DFT results

Q: What does PBE give for SnGe2Te3 (P3m1)?
A: The unit cell volume is 179.2 Å³, the number of atoms in the cell is 6 and the volume per atom is 29.86 Å³.